Within PBEsol+D3(BJ), Ag<sub>4</sub>Cl<sub>5</sub>Na (space group I4/mmm) is found to have a conventional cell volume (20 atoms) of 395.7 Å³.

Within DFT-PBEsol, CaF<sub>12</sub>SrTi<sub>2</sub> (space group R-3m) is found to have a unit cell volume (hexagonal axes) of 595.9 Å³ and a number of formula units Z of 3.

Within PET-OMat-S (machine-learned potential), PtNiO2 (space group R-3m) (remark: not the ground state) is found to have a volume of the conventional unit cell (hexagonal axes, 12 atoms) of 134.9 Å³.

Within PET-OMat-S (machine-learned potential), CoGeSm (space group P4/nmm) is found to have a cell volume V of 115.6 Å³ and a number of formula units Z of 2.

HgS<sub>4</sub>Zn<sub>3</sub> (space group P3m1) was studied in Stillinger-Weber (force field), where its volume of the unit cell equals 168.5 Å³ and its number of formula units Z equals 1.

HfHgSe2 (space group R-3m) was studied in PBE0, where its cell volume V (hexagonal axes, Z = 3) equals 398.4 Å³ and its volume per atom equals 33.20 Å³.

Within DFT (LDA), CaH<sub>6</sub>IrNa (space group P4<sub>2</sub>/mmc) is found to have a volume of the conventional unit cell (Z = 2) of 174.1 Å³ and a volume per atom of 9.671 Å³.

Within DFT-r2SCAN, TlCdSb (space group Pnma) is found to have a volume of the conventional unit cell (Z = 4) of 353.6 Å³.

SSe<sub>2</sub>Te<sub>3</sub>Zn<sub>6</sub> (space group Pmm2) was studied in DFT (LDA), where its conventional cell volume (12 atoms) equals 287.2 Å³.

Within DFT-PBEsol, Ag<sub>4</sub>Mg<sub>2</sub>Sr (space group I4/mmm) is found to have a volume of the conventional unit cell of 289.1 Å³ and a number of formula units Z of 2.

cesium fluoborate (space group I4<sub>1</sub>/amd) was studied in DFT-PBE, where its volume of the conventional unit cell (24 atoms) equals 444.0 Å³.

Within rigid-ion Morse (force field), magnesium zirconium trioxide (space group I4/mcm) is found to have a cell volume (Z = 4) of 257.0 Å³.

TiVWMoS8 (space group Pmm2) was studied in PBE+D3(BJ), where its unit cell volume (Z = 1) equals 207.4 Å³ and its volume per atom equals 17.28 Å³.

AuC<sub>2</sub>Hf<sub>4</sub>P (space group P-6m2) was studied in DFT (LDA), where its conventional cell volume equals 120.8 Å³ and its number of formula units Z equals 1.

Au<sub>2</sub>GaNb (space group Cmmm) was studied in MACE-MPA-0 (machine-learned potential), where its unit cell volume equals 137.8 Å³ and its number of formula units Z equals 2.

Within DFT-PBEsol, Hg<sub>4</sub>S<sub>2</sub>SeTe (space group P3m1) (remark: doubtful) is found to have a cell volume (8 atoms) of 228.5 Å³ and a volume per atom of 28.57 Å³.

BaCaSn4 (space group R-3m) was studied in DFT-r2SCAN, where its volume of the unit cell (hexagonal axes) equals 614.0 Å³ and its number of formula units Z equals 3.

Within DFT (LDA), α-moly disilicide is found to have a unit cell volume (Z = 2) of 78.37 Å³ and a volume per atom of 13.06 Å³.

B<sub>3</sub>Ir<sub>2</sub> (space group P6<sub>3</sub>/mmc) was studied in SCAN+rVV10, where its unit cell volume equals 99.70 Å³ and its number of formula units Z equals 2.

magnesium orthogermanate (space group Fd-3m) was studied in DFT (LDA), where its volume of the unit cell (Z = 8) equals 550.0 Å³.

Cr<sub>2</sub>Ta<sub>5</sub> (space group R-3m) was studied in DFT-PBEsol, where its volume of the conventional unit cell (hexagonal axes, Z = 3) equals 332.9 Å³.

Within optPBE-vdW, Cu<sub>4</sub>GaMgZn<sub>2</sub> (space group P4/mmm) is found to have a cell volume of 111.4 Å³ and a number of atoms in the cell of 8.

Cu3Au-type Ir<sub>3</sub>V was studied in DFT-PBEsol, where its conventional cell volume (Z = 1) equals 54.62 Å³.

Within DFT-PBEsol, MoCo6Ga (space group P4/mmm) is found to have a unit cell volume of 87.21 Å³ and a number of atoms in the cell of 8.

Within PET-OMAD-S (machine-learned potential), Hf3Si5C4Ge4 (space group Pm) is found to have a conventional cell volume of 233.5 Å³ and a number of formula units Z of 1.

austenite (elemental iron) was studied in DFT-r2SCAN (remark: not the ground state; doubtful), where its unit cell volume equals 49.21 Å³ and its number of atoms in the cell equals 4.

Al<sub>4</sub>NbSc (space group F-43m) was studied in DFT-HSE06, where its unit-cell volume (24 atoms) equals 400.1 Å³.

Within DFT-PBE, B<sub>5</sub>F<sub>9</sub>K<sub>2</sub>O<sub>4</sub> (space group P1) is found to have a volume of the conventional unit cell (20 atoms) of 301.6 Å³.

Within PET-OMat-S (machine-learned potential), CRuTiW (space group P6<sub>3</sub>mc) is found to have a unit cell volume (Z = 2) of 103.0 Å³ and a volume per atom of 12.87 Å³.

SeTa<sub>3</sub> (space group Pm-3n) was studied in DFT (LDA), where its cell volume equals 132.5 Å³, its number of atoms in the cell equals 8 and its volume per atom equals 16.56 Å³.

Within DFT (LDA), φ-AgIn<sub>2</sub> (space group I4/mcm) is found to have a cell volume V (12 atoms) of 252.0 Å³.

BaO<sub>8</sub>S<sub>2</sub>Sr (space group R-3) was studied in PET-MAD-S 1.6+D3(BJ) (machine-learned potential), where its unit cell volume (hexagonal axes) equals 515.6 Å³, its number of formula units Z equals 3 and its volume per atom equals 14.32 Å³.